First-principles data

Calculations on InCa2Si2 (#127) with r2SCAN meta-GGA yield an average volume per atom of 23.1 Å^3/atom.
Calculations on Pb4CdS3Se2 (I4/mmm) (-1.2% uniaxial strain along [001]) with r2SCAN meta-GGA yield an average volume per atom of 26.7 Å^3/atom.
Calculations on Ir3RuSr8 (#221) with HSE06 hybrid DFT yield an average volume per atom of 31.7 Å^3/atom.
Calculations on CrNb5 (#65) with r2SCAN meta-GGA yield an average volume per atom of 16.9 Å^3/atom.
Calculations on HfMn2Se4 (#91) with r2SCAN+rVV10 yield an average volume per atom of 23.7 Å^3/atom.
Calculations on Co3Ir3W2 (#187) (-0.75% equibiaxial strain in (11-20)) with PET-OMat-S (machine-learned potential) yield an average volume per atom of 13.3 Å^3/atom.
Calculations on Zr2HfS6 (#148) with PET-OMat-S+D3(BJ) (machine-learned potential) yield an average volume per atom of 21.7 Å^3/atom.